r2SCAN run on hexagonal lanthanum oxysulphide (P-3m1), (0001) plane strained biaxially by +1.6% finished: hole effective mass (harmonic mean over directions) = 1.813 m_e, elastic strain energy = 5.347 meV atom⁻¹, average in-plane normal stress (+ tensile, − compressive) = 2.730 GPa